Simulation summary

Ge2 Nb3 Si1 Ti3 in P-62m by r2SCAN => reflectance at 450 nm 41 %, reflectance at 550 nm 61 %, reflectance at 633 nm 64 %, reflectance at 650 nm 64 %
Pb1 Y1 Zr2 in Cmcm by r2SCAN => reflectance at 450 nm 46 %, reflectance at 550 nm 53 %, reflectance at 633 nm 50 %, reflectance at 650 nm 50 %
Bi1 Pd2 Ti1 in P4/mmm by r2SCAN => reflectance at 450 nm 52 %, reflectance at 550 nm 59 %, reflectance at 633 nm 61 %, reflectance at 650 nm 61 %
Ba1 Ir1 Ru1 Si2 in I-4m2 by r2SCAN => reflectance at 450 nm 37 %, reflectance at 550 nm 40 %, reflectance at 633 nm 41 %, reflectance at 650 nm 42 %